Simulation summary

- spinel ZnSc2Se4, CB electrons: r²SCAN+SOC (remark: The undoped crystal's own electrons and holes change the coefficient by 10 μV/K or more up to 10¹⁸ per cm³ at 600 K and up to 10¹⁹ at 900 K, and the second set's often at heavier doping and lower temperature too. Those values hang on the gap, and on giving electrons and holes the same relaxation time. r2SCAN usually makes a gap too narrow. HSE06 gives these bands a gap of 0.85 eV) largest ratio of power factor to scattering time at room temperature 1.9 ×10¹⁰ W/(m K² s), largest ratio of power factor to scattering time at 600 K 5.2 ×10¹⁰ W/(m K² s), largest ratio of power factor to scattering time at 900 K 9.5 ×10¹⁰ W/(m K² s)
- Sc2TeS2 (Immm, No. 71), CB electrons: r²SCAN+SOC (remark: The undoped crystal's own electrons and holes change the coefficient by 10 μV/K or more up to 10¹⁸ per cm³ at 900 K, and the second set's often at heavier doping and lower temperature too. Those values hang on the gap, and on giving electrons and holes the same relaxation time. r2SCAN usually makes a gap too narrow. HSE06 gives these bands a gap of 1.43 eV) largest ratio of power factor to scattering time at room temperature 9.2 ×10¹⁰ W/(m K² s), largest ratio of power factor to scattering time at 600 K 28 ×10¹⁰ W/(m K² s), largest ratio of power factor to scattering time at 900 K 52 ×10¹⁰ W/(m K² s)
- ordered AgGaTe0.5S1.5 (C2, No. 5), hole-type charge carriers: r²SCAN+SOC largest ratio of power factor to scattering time at room temperature 17 ×10¹⁰ W/(m K² s), largest ratio of power factor to scattering time at 600 K 28 ×10¹⁰ W/(m K² s), largest ratio of power factor to scattering time at 900 K 31 ×10¹⁰ W/(m K² s)
- Zn3(BO3)2 (P-1, No. 2), CB electrons: r²SCAN+SOC largest ratio of power factor to scattering time at room temperature 2.8 ×10¹⁰ W/(m K² s), largest ratio of power factor to scattering time at 600 K 7.8 ×10¹⁰ W/(m K² s), largest ratio of power factor to scattering time at 900 K 14 ×10¹⁰ W/(m K² s)
- Bi2Te3 (R3m), electrons: HSE06+SOC peak relaxation-time-normalized power factor at 900 K with S at least 100 μV K⁻¹ in absolute value 16 ×10¹⁰ W/(m K² s)
- Y6TeO12 (R-3), electrons: r²SCAN+SOC largest ratio of power factor to scattering time at room temperature 3.6 ×10¹⁰ W/(m K² s), largest ratio of power factor to scattering time at 600 K 9.3 ×10¹⁰ W/(m K² s), largest ratio of power factor to scattering time at 900 K 14 ×10¹⁰ W/(m K² s)
- ordered W0.5Mo0.5S2 (P-6m2, No. 187), hole-type charge carriers: r²SCAN+SOC (remark: The undoped crystal's own electrons and holes change the coefficient by 10 μV/K or more up to 10¹⁸ per cm³ at 900 K, and the second set's often at heavier doping and lower temperature too. Those values hang on the gap, and on giving electrons and holes the same relaxation time. r2SCAN usually makes a gap too narrow. HSE06 gives these bands a gap of 1.34 eV) peak relaxation-time-normalized power factor at 600 K with S at least 100 μV K⁻¹ in absolute value 8.5 ×10¹⁰ W/(m K² s), peak relaxation-time-normalized power factor at 900 K with S at least 100 μV K⁻¹ in absolute value 18 ×10¹⁰ W/(m K² s)
- Sr4CaO5 (I4/m), holes: HSE06+SOC largest ratio of power factor to scattering time at room temperature 37 ×10¹⁰ W/(m K² s), largest ratio of power factor to scattering time at 600 K 81 ×10¹⁰ W/(m K² s), largest ratio of power factor to scattering time at 900 K 100 ×10¹⁰ W/(m K² s)
- Cd3BeSe4 (P-43m, No. 215), CB electrons: HSE06+SOC largest ratio of power factor to scattering time at room temperature 1.5 ×10¹⁰ W/(m K² s), largest ratio of power factor to scattering time at 600 K 4.2 ×10¹⁰ W/(m K² s), largest ratio of power factor to scattering time at 900 K 7.6 ×10¹⁰ W/(m K² s)
- Ag3SeO3F3 (R3, No. 146), CB electrons: r²SCAN+SOC (remark: The undoped crystal's own electrons and holes change the coefficient by 10 μV/K or more up to 10¹⁹ per cm³ at 300 K, up to 10²⁰ at 600 K and up to 10²⁰ at 900 K, and the second set's often at heavier doping and lower temperature too. Those values hang on the overlap, and on giving electrons and holes the same relaxation time. r2SCAN can close a real gap. HSE06 gives these bands a gap of 0.95 eV) largest ratio of power factor to scattering time at room temperature 1.5 ×10¹⁰ W/(m K² s), largest ratio of power factor to scattering time at 600 K 4.7 ×10¹⁰ W/(m K² s), largest ratio of power factor to scattering time at 900 K 9.0 ×10¹⁰ W/(m K² s)
- Pb2Se5 (P1, No. 1), hole-type charge carriers: HSE06+SOC peak relaxation-time-normalized power factor at room temperature with S at least 100 μV K⁻¹ in absolute value 4.9 ×10¹⁰ W/(m K² s)
- CaSnS2 (P21/m, No. 11), CB electrons: r²SCAN+SOC (remark: The undoped crystal's own electrons and holes change the coefficient by 10 μV/K or more up to 10¹⁸ per cm³ at 900 K, and the second set's often at heavier doping and lower temperature too. Those values hang on the gap, and on giving electrons and holes the same relaxation time. r2SCAN usually makes a gap too narrow. HSE06 gives these bands a gap of 0.81 eV) peak relaxation-time-normalized power factor at room temperature with S at least 100 μV K⁻¹ in absolute value 2.2 ×10¹⁰ W/(m K² s), peak relaxation-time-normalized power factor at 600 K with S at least 100 μV K⁻¹ in absolute value 6.4 ×10¹⁰ W/(m K² s), peak relaxation-time-normalized power factor at 900 K with S at least 100 μV K⁻¹ in absolute value 16 ×10¹⁰ W/(m K² s)
- Mg2GaPN4 (Pmn21), holes: r²SCAN+SOC largest ratio of power factor to scattering time at room temperature 14 ×10¹⁰ W/(m K² s), largest ratio of power factor to scattering time at 600 K 27 ×10¹⁰ W/(m K² s), largest ratio of power factor to scattering time at 900 K 35 ×10¹⁰ W/(m K² s)
- Th2Re2Si2C (C2/m, No. 12), CB electrons: r²SCAN+SOC (remark: The undoped crystal's own electrons and holes change the coefficient by 10 μV/K or more up to 10²¹ per cm³ at 300 K, up to 10²¹ at 600 K and up to 10²¹ at 900 K, and the second set's often at heavier doping and lower temperature too. Those values hang on the overlap, and on giving electrons and holes the same relaxation time. r2SCAN can close a real gap. HSE06 gives these bands no gap) largest ratio of power factor to scattering time at room temperature 3.3 ×10¹⁰ W/(m K² s), largest ratio of power factor to scattering time at 600 K 6.1 ×10¹⁰ W/(m K² s), largest ratio of power factor to scattering time at 900 K 5.9 ×10¹⁰ W/(m K² s)
- ordered ZnSe0.25S0.75 (P-43m, No. 215), hole-type charge carriers: HSE06+SOC largest ratio of power factor to scattering time at room temperature 12 ×10¹⁰ W/(m K² s), largest ratio of power factor to scattering time at 600 K 41 ×10¹⁰ W/(m K² s), largest ratio of power factor to scattering time at 900 K 76 ×10¹⁰ W/(m K² s)
- PdF4 (Fdd2, No. 43), CB electrons: HSE06+SOC (remark: The electrons are so heavy that they may hop rather than move in bands, which the calculation assumes) largest ratio of power factor to scattering time at room temperature 19 ×10¹⁰ W/(m K² s), largest ratio of power factor to scattering time at 600 K 23 ×10¹⁰ W/(m K² s), largest ratio of power factor to scattering time at 900 K 23 ×10¹⁰ W/(m K² s)
- SrMg3Si2 (C2/m, No. 12), hole-type charge carriers: HSE06+SOC largest ratio of power factor to scattering time at room temperature 2.1 ×10¹⁰ W/(m K² s), largest ratio of power factor to scattering time at 600 K 8.6 ×10¹⁰ W/(m K² s), largest ratio of power factor to scattering time at 900 K 19 ×10¹⁰ W/(m K² s)
- RhSbAs (P21/c, No. 14), CB electrons: HSE06+SOC largest ratio of power factor to scattering time at room temperature 22 ×10¹⁰ W/(m K² s), largest ratio of power factor to scattering time at 600 K 61 ×10¹⁰ W/(m K² s), largest ratio of power factor to scattering time at 900 K 95 ×10¹⁰ W/(m K² s)
- KBaPO4 (Pnma, No. 62), hole-type charge carriers: r²SCAN+SOC (remark: The holes are so heavy that they may hop rather than move in bands, which the calculation assumes) largest ratio of power factor to scattering time at room temperature 14 ×10¹⁰ W/(m K² s), largest ratio of power factor to scattering time at 600 K 16 ×10¹⁰ W/(m K² s), largest ratio of power factor to scattering time at 900 K 15 ×10¹⁰ W/(m K² s)
- cubic Sc2O3 (Ia-3, No. 206), CB electrons: HSE06+SOC largest ratio of power factor to scattering time at room temperature 4.2 ×10¹⁰ W/(m K² s), largest ratio of power factor to scattering time at 600 K 12 ×10¹⁰ W/(m K² s), largest ratio of power factor to scattering time at 900 K 18 ×10¹⁰ W/(m K² s)
- GaH2P3O10·2H2O (P2/c, No. 13), hole-type charge carriers: r²SCAN+SOC (remark: The holes are so heavy that they may hop rather than move in bands, which the calculation assumes) largest ratio of power factor to scattering time at room temperature 5.9 ×10¹⁰ W/(m K² s)
- Mg3Nb2O8 (Cmce, No. 64), hole-type charge carriers: r²SCAN+SOC (remark: The holes are so heavy that they may hop rather than move in bands, which the calculation assumes) largest ratio of power factor to scattering time at room temperature 11 ×10¹⁰ W/(m K² s), largest ratio of power factor to scattering time at 600 K 15 ×10¹⁰ W/(m K² s), largest ratio of power factor to scattering time at 900 K 15 ×10¹⁰ W/(m K² s)
- CuPO3 (R-3, No. 148), hole-type charge carriers: HSE06+SOC (remark: The holes are so heavy that they may hop rather than move in bands, which the calculation assumes) largest ratio of power factor to scattering time at room temperature 6.6 ×10¹⁰ W/(m K² s), largest ratio of power factor to scattering time at 600 K 7.4 ×10¹⁰ W/(m K² s), largest ratio of power factor to scattering time at 900 K 8.9 ×10¹⁰ W/(m K² s)
- Cd2Sn2As3P (C2), holes: HSE06+SOC largest ratio of power factor to scattering time at room temperature 7.8 ×10¹⁰ W/(m K² s), largest ratio of power factor to scattering time at 600 K 28 ×10¹⁰ W/(m K² s), largest ratio of power factor to scattering time at 900 K 54 ×10¹⁰ W/(m K² s)
- Li2PO2N (Cmc21, No. 36), CB electrons: HSE06+SOC peak relaxation-time-normalized power factor at room temperature with S at least 100 μV K⁻¹ in absolute value 3.2 ×10¹⁰ W/(m K² s), peak relaxation-time-normalized power factor at 600 K with S at least 100 μV K⁻¹ in absolute value 8.8 ×10¹⁰ W/(m K² s)
- ordered PbZr0.2Ti0.8O3 (Cmm2, No. 35), hole-type charge carriers: r²SCAN+SOC largest ratio of power factor to scattering time at room temperature 5.7 ×10¹⁰ W/(m K² s), largest ratio of power factor to scattering time at 600 K 15 ×10¹⁰ W/(m K² s), largest ratio of power factor to scattering time at 900 K 26 ×10¹⁰ W/(m K² s)
- Rb2Se3 (Cmc21, No. 36), CB electrons: r²SCAN+SOC (remark: The undoped crystal's own electrons and holes change the coefficient by 10 μV/K or more up to 10¹⁸ per cm³ at 900 K, and the second set's often at heavier doping and lower temperature too. Those values hang on the gap, and on giving electrons and holes the same relaxation time. r2SCAN usually makes a gap too narrow. HSE06 gives these bands a gap of 1.55 eV) largest ratio of power factor to scattering time at room temperature 6.3 ×10¹⁰ W/(m K² s), largest ratio of power factor to scattering time at 600 K 17 ×10¹⁰ W/(m K² s), largest ratio of power factor to scattering time at 900 K 26 ×10¹⁰ W/(m K² s)